DFT results

| compound | symmetry | theory | electron density-of-states effective mass [m₀] | DOS effective mass md* for holes [m₀] | minimum energy separation to the next conduction band for states near the CBM [eV] | electron effective mass in the lightest direction [m₀] | maximum directional electron effective mass [m₀] | splitting between the spin-up and spin-down conduction band minima [eV] |
|---|---|---|---|---|---|---|---|---|
| SnGeSe2 | Pmn21 | r2SCAN | 0.79 | 0.66 | 0.52 | 0.11 | 0.62 | 0.00 |